First-principles data

Calculations on orthorhombic AlInZrMg (Pmmm, No. 47) with DFT (r2SCAN) yield a number of 4d electrons per zirconium atom in filled states of 3.5, an occupied Zr 4d band center relative to the Fermi level of -1.98 eV, a number of 5s electrons per indium atom in filled states of 1.2, an occupied In 5s band center relative to the Fermi level of -6.44 eV, a number of 5p electrons per indium atom in filled states of 2.5 and an occupied In 5p band center relative to the Fermi level of -3.22 eV.

Calculations on cubic Al28Ta (I-43m, No. 217) with DFT (r2SCAN) yield a number of 5d electrons per tantalum atom in filled states of 4.3, an occupied Ta 5d band center relative to the Fermi level of -2.30 eV, a number of 3p electrons per aluminum atom in filled states of 2.1 and an occupied Al 3p band center relative to the Fermi level of -4.43 eV.

With DFT (r2SCAN), we obtain for triclinic Fe5Ba2Ge4 (P-1, No. 2) a number of 5p electrons per barium atom in filled states of 6.0, an occupied Ba 5p band center relative to the Fermi level of -13.70 eV, a number of 3d electrons per iron atom in filled states of 6.7, an occupied Fe 3d band center relative to the Fermi level of -2.73 eV, a number of 4s electrons per germanium atom in filled states of 1.6 and an occupied Ge 4s band center relative to the Fermi level of -8.55 eV.

With DFT (r2SCAN), we obtain for orthorhombic ordered Ba0.4Ca0.6 (Cmce, No. 64) a number of 5p electrons per barium atom in filled states of 6.0 and an occupied Ba 5p band center relative to the Fermi level of -14.74 eV.

Calculations on La4Mn2As5 (P-3m1) with r²SCAN+rVV10 yield a number of 5d electrons per lanthanum atom in filled states of 2.0, a number of 4f electrons per lanthanum atom in filled states of 0.2, an occupied La 4f band center relative to the Fermi level of -1.91 eV, a number of 3d electrons per manganese atom in filled states of 5.5, an occupied Mn 3d band center relative to the Fermi level of -3.83 eV and a number of 4s electrons per arsenic atom in filled states of 1.5.

With DFT (r2SCAN), we obtain for trigonal Bi2O2S (P-3m1, No. 164) a number of 6s electrons per bismuth atom in filled states of 1.9, a normalized first moment of the occupied Bi 6s projected density of states about the VBM of -8.94 eV, a number of 6p electrons per bismuth atom in filled states of 1.5, a normalized first moment of the occupied Bi 6p projected density of states about the VBM of -3.82 eV, a number of 2p electrons per oxygen atom in filled states of 5.0 and a normalized first moment of the occupied O 2p projected density of states about the VBM of -3.06 eV.

With DFT (r2SCAN), we obtain for trigonal Ga2Au2YLa (P-3m1, No. 164) a number of 5d electrons per gold atom in filled states of 9.5, an occupied Au 5d band center relative to the Fermi level of -5.03 eV, a number of 4s electrons per gallium atom in filled states of 1.3, an occupied Ga 4s band center relative to the Fermi level of -6.45 eV, a number of 4p electrons per gallium atom in filled states of 2.5 and an occupied Ga 4p band center relative to the Fermi level of -2.26 eV.

Calculations on La2MgRh5B2 (P4/mbm) with DFT (r2SCAN) yield a number of 5d electrons per lanthanum atom in filled states of 2.3, an occupied La 5d band center relative to the Fermi level of -3.17 eV, a number of 4f electrons per lanthanum atom in filled states of 0.3, an occupied La 4f band center relative to the Fermi level of -2.30 eV, a number of 4d electrons per rhodium atom in filled states of 8.3 and an occupied Rh 4d band center relative to the Fermi level of -2.70 eV.

With DFT (r2SCAN), we obtain for monoclinic Cr2Na2AsS6 (C2/m, No. 12) a number of 3d electrons per chromium atom in filled states of 4.7, a normalized first moment of the occupied Cr 3d projected density of states about the VBM of -2.29 eV, a number of 4s electrons per arsenic atom in filled states of 1.8, a normalized first moment of the occupied As 4s projected density of states about the VBM of -10.69 eV, a number of 4p electrons per arsenic atom in filled states of 2.6 and a number of 3p electrons per sulfur atom in filled states of 4.7.

Calculations on orthorhombic InPtSr2 (Amm2, No. 38) with DFT (r2SCAN) yield a number of 5d electrons per platinum atom in filled states of 9.4, an occupied Pt 5d band center relative to the Fermi level of -2.77 eV, a number of 5s electrons per indium atom in filled states of 1.6, an occupied In 5s band center relative to the Fermi level of -5.58 eV, a number of 5p electrons per indium atom in filled states of 2.8 and an occupied In 5p band center relative to the Fermi level of -1.84 eV.

Calculations on monoclinic NaP4N7 (C2/c, No. 15) with DFT (r2SCAN) yield a number of 3p electrons per phosphorus atom in filled states of 1.5, a normalized first moment of the occupied P 3p projected density of states about the VBM of -7.14 eV, a number of 2p electrons per nitrogen atom in filled states of 4.4 and a normalized first moment of the occupied N 2p projected density of states about the VBM of -3.75 eV.

Calculations on monoclinic NiK2IO6 (C2/m, No. 12) with DFT (r2SCAN) yield a number of 3p electrons per potassium atom in filled states of 6.0, a normalized first moment of the occupied K 3p projected density of states about the VBM of -11.83 eV, a number of 3d electrons per nickel atom in filled states of 8.1, a normalized first moment of the occupied Ni 3d projected density of states about the VBM of -2.36 eV, a number of 5p electrons per iodine atom in filled states of 1.5 and a normalized first moment of the occupied I 5p projected density of states about the VBM of -6.38 eV.

With r²SCAN+rVV10, we obtain for La2AuSb (Cmcm) a number of 5d electrons per lanthanum atom in filled states of 2.1, a number of 4f electrons per lanthanum atom in filled states of 0.2, an occupied La 4f band center relative to the Fermi level of -1.83 eV, a number of 5d electrons per gold atom in filled states of 9.6, an occupied Au 5d band center relative to the Fermi level of -4.82 eV and a number of 5s electrons per antimony atom in filled states of 1.5.

Calculations on orthorhombic AgCa2Ge2Si (Fmmm, No. 69) with DFT (r2SCAN) yield a number of 3p electrons per silicon atom in filled states of 3.5 and an occupied Si 3p band center relative to the Fermi level of -3.15 eV.

Calculations on tetragonal GaPd4La2As3 (P-4m2, No. 115) with DFT (r2SCAN) yield a number of 4p electrons per arsenic atom in filled states of 3.6 and an occupied As 4p band center relative to the Fermi level of -3.76 eV.

Calculations on Na2PbCuF6 (P21/c) with r²SCAN+U yield a number of 2p electrons per fluorine atom in filled states of 5.7 and a normalized first moment of the occupied F 2p projected density of states about the VBM of -3.03 eV.

Calculations on trigonal EuCs2F6 (P-3m1, No. 164) with DFT (r2SCAN) yield a number of 2p electrons per fluorine atom in filled states of 5.5 and a normalized first moment of the occupied F 2p projected density of states about the VBM of -1.28 eV.

Calculations on monoclinic ordered Bi2Te2.5Se0.5 (C2/m, No. 12) with r²SCAN+rVV10 yield a number of 6s electrons per bismuth atom in filled states of 1.9, an occupied Bi 6s band center relative to the Fermi level of -10.85 eV, a number of 6p electrons per bismuth atom in filled states of 2.6, a number of 5s electrons per tellurium atom in filled states of 1.9, an occupied Te 5s band center relative to the Fermi level of -10.52 eV and a number of 5p electrons per tellurium atom in filled states of 4.3.

With DFT (r2SCAN), we obtain for KTl2F8 (C2/m) a number of 2p electrons per fluorine atom in filled states of 5.5 and a normalized first moment of the occupied F 2p projected density of states about the VBM of -1.35 eV.

With DFT (r2SCAN), we obtain for monoclinic GaZn6AgBa2 (C2/m, No. 12) a number of 5p electrons per barium atom in filled states of 6.0, an occupied Ba 5p band center relative to the Fermi level of -13.85 eV, a number of 4d electrons per silver atom in filled states of 9.9, an occupied Ag 4d band center relative to the Fermi level of -4.95 eV, a number of 3d electrons per zinc atom in filled states of 10 and an occupied Zn 3d band center relative to the Fermi level of -7.51 eV.

With r²SCAN+rVV10, we obtain for monoclinic C13H18N2O (P21, No. 4) a number of 2p electrons per nitrogen atom in filled states of 3.5 and a normalized first moment of the occupied N 2p projected density of states about the VBM of -4.85 eV.

With r²SCAN+rVV10, we obtain for monoclinic SnCs4O4 (P21/c, No. 14) a number of 2p electrons per oxygen atom in filled states of 5.2 and a normalized first moment of the occupied O 2p projected density of states about the VBM of -0.79 eV.

Calculations on Ca2Zn4Ge3Si (P-4m2) with DFT (r2SCAN) yield a number of 3p electrons per silicon atom in filled states of 3.4 and an occupied Si 3p band center relative to the Fermi level of -3.57 eV.

Calculations on tetragonal SnInAg5 (P4/mmm, No. 123) with DFT (r2SCAN) yield a number of 5s electrons per tin atom in filled states of 1.6, an occupied Sn 5s band center relative to the Fermi level of -7.61 eV, a number of 5p electrons per tin atom in filled states of 3.2 and an occupied Sn 5p band center relative to the Fermi level of -2.88 eV.